First-principles data

* GaZnMg6 (space group #139): r2SCAN meta-GGA absorption of a small sphere in water (400 to 700 nm) 5.4 μm²/μm³, absorption of a small sphere in water (700 to 1350 nm) 1.4 μm²/μm³
* Ni2Hf4SbP (space group #6): r2SCAN meta-GGA absorption of a small sphere in water (400 to 700 nm) 14 μm²/μm³, absorption of a small sphere in water (700 to 1350 nm) 6.8 μm²/μm³
* Y4LaTe5 (space group #71): r²SCAN+rVV10 absorption of a small sphere in water (400 to 700 nm) 27 μm²/μm³, absorption of a small sphere in water (700 to 1350 nm) 18 μm²/μm³
* CaYGa (space group Cmcm): r2SCAN meta-GGA absorption of a small sphere in water (400 to 700 nm) 29 μm²/μm³, absorption of a small sphere in water (700 to 1350 nm) 9.4 μm²/μm³
* IrLaAsF (space group #129): r2SCAN meta-GGA absorption of a small sphere in water (400 to 700 nm) 11 μm²/μm³, absorption of a small sphere in water (700 to 1350 nm) 3.7 μm²/μm³
* BaMg7Zn5 (space group Imm2): r2SCAN meta-GGA absorption of a small sphere in water (400 to 700 nm) 9.9 μm²/μm³, absorption of a small sphere in water (700 to 1350 nm) 2.3 μm²/μm³
* Y3Ga3AlGe2 (space group P-62m): r2SCAN meta-GGA absorption of a small sphere in water (400 to 700 nm) 11 μm²/μm³, absorption of a small sphere in water (700 to 1350 nm) 3.5 μm²/μm³
* SrMgPtGa2 (space group Imm2): r2SCAN meta-GGA absorption of a small sphere in water (400 to 700 nm) 21 μm²/μm³, absorption of a small sphere in water (700 to 1350 nm) 4.9 μm²/μm³